YNbN2 (space group P3m1), P3m1 order with 25% unlike pairs / PBEsol+DMFT / electronic heat capacity coefficient γ 1.604 mJ/(mol K²)
CoRuZrHf (space group F-43m, No. 216), (110) facet, 9.0 Å slab / PBEsol+DMFT / electronic heat capacity coefficient γ 7.508 mJ/(mol K²)
Ni3Pt2Co (space group P3m1, No. 156), (11-20) facet, 3.9 Å slab / PBEsol+DMFT / electronic heat capacity coefficient γ 151.08 mJ/(mol K²)
Ni4Au3 (space group I4/mmm) / PBEsol+DMFT / electronic heat capacity coefficient γ 84.56 mJ/(mol K²)
NiPd2Pt3Co4 (space group P4/mmm, No. 123), (110) facet, 3.8 Å slab / PBEsol+DMFT / electronic heat capacity coefficient γ 341.0 mJ/(mol K²)
Ru2La2GeSi (space group P4mm, No. 99), at 8 GPa / PBEsol+DMFT / electronic heat capacity coefficient γ 10.326 mJ/(mol K²)
NbTa2AsN2 (space group Amm2, No. 38) / PBEsol+DMFT / electronic heat capacity coefficient γ 0.768 mJ/(mol K²)
delta-molybdenum mononitride (MoN) (space group P6_3mc, No. 186) / PBEsol+DMFT / electronic heat capacity coefficient γ 1.846 mJ/(mol K²)
cobalt digermanide (CoGe2) (space group P4_2/mnm, No. 136) / PBEsol+DMFT / electronic heat capacity coefficient γ 4.161 mJ/(mol K²)
D019 Ti3In (space group P63/mmc) / PBEsol+DMFT / electronic heat capacity coefficient γ 11.968 mJ/(mol K²)
PdPtTiMg (space group F-43m, No. 216) / PBEsol+DMFT / electronic heat capacity coefficient γ 9.312 mJ/(mol K²)
Mo2Ir3Co3 (space group Pm), +1% uniaxial strain along [100] / PBEsol+DMFT / electronic heat capacity coefficient γ 29.856 mJ/(mol K²)
Y5Mo2S12 (space group C2/m) / PBEsol+DMFT / electronic heat capacity coefficient γ 26.32 mJ/(mol K²)
B2 GaCo (space group Pm-3m, No. 221) / PBEsol+DMFT / electronic heat capacity coefficient γ 3.730 mJ/(mol K²)
In3Rh2 (space group P-3m1, No. 164), -0.8% uniaxial deformation along [0001] / PBEsol+DMFT / electronic heat capacity coefficient γ 8.170 mJ/(mol K²)
RuRh2Ag (space group P4/mmm) / PBEsol+DMFT / electronic heat capacity coefficient γ 9.888 mJ/(mol K²)